DFT results

We ran r²SCAN on BaPbLu₄O₈ (No. 38) (+3% (001) biaxial strain, out-of-plane dimension fixed) and found that its lowest optical phonon at the zone centre (negative if imaginary) is 15.48 cm⁻¹, its mean electronic relative permittivity is 4.461 and its long-wavelength refractive index (mean over directions) is 2.112. When Ag2MnCl6 (R-3) is calculated with r²SCAN+U+rVV10, the hole mass (in the ab plane) is 2.5 m_e and the hole mass (along c) is 4.7 m_e. When Rh2PtGa (P4/mmm) is calculated with GGA-PBEsol, the bulk modulus is 247 GPa. When a self-trapped hole polaron in Sc₄In₂O₉ (No. 165) is calculated with r²SCAN, the trapping energy is 0.41 eV, the level above valence band is 1.37 eV, the distortion energy is 0.96 eV and the hopping barrier is 0.11 eV. We ran PET-OMat-S (machine-learned potential) on YCoAl₂ (No. 63) and found that its volume is 17.7 Å³/atom. When C12H36Br2P4Tc (I-42m) is calculated with r²SCAN+rVV10, the formation energy is -0.25 eV/atom. We ran r²SCAN+rVV10 on NiSc₂Se₅ (No. 8) and found that its volume is 21.5 Å³/atom. When La6RhAu2 (P21/c) is calculated with r²SCAN, the electrons per atom (filled shells, Au 5d) is 9.5 and the band centre from the Fermi level (filled shells, Au 5d) is -5.09 eV. When BaPdP₂O₇ (No. 62) is calculated with r²SCAN, the bulk over shear modulus is 1.50, the longitudinal sound speed is 3.83 km/s, the transverse sound speed is 2.27 km/s, the mean sound speed is 2.52 km/s, the Debye temperature is 306 K and the minimum lattice thermal conductivity is 0.78 W/(m K). When p-type conduction in Ca₂InAlS₅ (No. 36) is calculated with r²SCAN+SOC, the Seebeck coefficient at 600 K (doping 1e+18 per cm³) is 731 μV/K, the Seebeck coefficient at 600 K (doping 1e+19 per cm³) is 532 μV/K, the Seebeck coefficient at 600 K (doping 1e+20 per cm³) is 335 μV/K and the Seebeck coefficient at 600 K (doping 1e+21 per cm³) is 148 μV/K. When HfZn (No. 221) is calculated with r²SCAN, the interband ε2 (3 eV) is 15 and the interband ε2 (5 eV) is 7.1. We ran G0W0 from r²SCAN+U on In₃VO₆ (No. 148) (start: r²SCAN+U) and found that its splitting of the conduction edge between the spins by G0W0 from r2SCAN+U is 0.09 eV and its splitting of the valence edge between the spins by G0W0 from r2SCAN+U is 2.68 eV. When BiSnSbO₆ (No. 163) (evaluated at temperature T = 300 K) is calculated with r²SCAN, the lattice thermal conductivity within one 100 nm grain (a) is 4.6 W/(m K), the lattice thermal conductivity within one 100 nm grain (b) is 4.6 W/(m K) and the lattice thermal conductivity within one 100 nm grain (c) is 3.7 W/(m K). We ran r²SCAN+rVV10 on ordered Mg₀.₇₅Hg₀.₂₅Se (No. 31) and found that its mean Bader basin volume (Mg) is 6.8 Å³, its mean Bader basin volume (Hg) is 26.7 Å³ and its mean Bader basin volume (Se) is 41.7 Å³. We ran r²SCAN on Co₆Al₅Si (No. 65) and found that its rms displacement along one axis at 298 K (Co) is 0.059 Å, its rms displacement along one axis at 298 K (Al) is 0.061 Å and its rms displacement along one axis at 298 K (Si) is 0.063 Å. We ran r²SCAN shifted to the HSE06 gap+SOC on Cs2YbCl4 (I4/mmm) and found that its refractive index at long wavelengths is 1.66, its electronic permittivity is 2.76, its refractive index at 589 nm is 1.72, its birefringence at long wavelengths is 0.029, its birefringence at 589 nm is 0.058 and its onset of direct absorption at 1 per μm is 2.59 eV.